First-principles data

formula, space group, case, method, remark, result
MgZn2-type ScOs₂, -, -, r2SCAN, -, elastic constant (C11) 346 GPa; elastic constant (C12) 214 GPa; elastic constant (C13) 203 GPa; elastic constant (C33) 334 GPa; elastic constant (C44) 65.3 GPa
HfTe₄, P4/mcc, -, r2SCAN, -, phonon-limited resistivity at 300 K 79.0 μΩ cm
cobalt(III) sulfate, P1̄, -, r²SCAN+U, -, nearest neighbours (S–O) 1.46 Å; nearest neighbours (Co–O) 1.91 Å
LiCeF₅, I4₁/a, -, r2SCAN, -, formation energy -3.77 eV/atom
PbAl₂GeO₆, C2/c, -, r2SCAN, -, field gradient Vzz (Pb) -18.9 ×10²¹ V/m²; field gradient's asymmetry (Pb) 0.07; field gradient Vzz (Al) 1.37 ×10²¹ V/m²; field gradient's asymmetry (Al) 0.98; quadrupole coupling size (Al) 4.86 MHz; highest NQR line (Al) 1.29 MHz
AgCuHgGeSe₄, I4̄, +1% biaxial strain in the (100) plane, LDA, -, volume 24.3 Å³/atom
Y2ZnS, Cmcm, -, r2SCAN, -, mean Bader charge (Y) 1.61 e; mean Bader charge (Zn) -1.52 e; mean Bader charge (S) -1.70 e
Ba₂CoO₄, Pnma, -, r²SCAN+U, -, distance to the next valence band of its spin 0.00 eV
CaLa₂TiO₆, R3̄, -, r2SCAN, -, electron mass (in the ab plane) 2.9 m_e; electron mass (along c) 2.3 m_e
Cr₅Al₈, R3m, "(101̄1) facet, terminated by Al over 2 Al", r2SCAN, -, work function 4.31 eV
"film of crystalline PtTa on Al₂O₃, interfacial oxygen 2 nm⁻²", -, -, r2SCAN, a learned potential made the glass, work function of the parted electrode 4.848 eV; unrelaxed work of separation 3.021 J/m²
RuIr₇, Fm3̄m, -, r2SCAN, without LO-TO splitting, highest zone-center phonon frequency 204 cm-1
La₄NiPt₃Sn₂, Cm, -, PBEsol, -, reflectance at 589 nm 51.57 %; refractive index at 589 nm 2.995; extinction coefficient at 589 nm 2.962; refractive index at 193 nm 1.156; extinction coefficient at 193 nm 2.132
B2 thorium monoselenide, -, "(1 1 0) facet, 20.4 Å film", HSEsol, -, density of states within about 0.2 eV of the Fermi level 0.626 states/eV per atom
Ca₂MgAu₂Al₃, Cm, -, r2SCAN, -, wavelength (dip in reflectance) 630 nm; reflectance (dip in reflectance) 49 %
C₇H₉N₃O₄, P1̄, -, r²SCAN+rVV10, -, "electrons per atom (filled shells, C 2p) 2.6; band centre from the valence band top (filled shells, C 2p) -4.99 eV; electrons per atom (filled shells, H 1s) 0.6; band centre from the valence band top (filled shells, H 1s) -6.83 eV; electrons per atom (filled shells, O 2p) 4.5; band centre from the valence band top (filled shells, O 2p) -3.74 eV"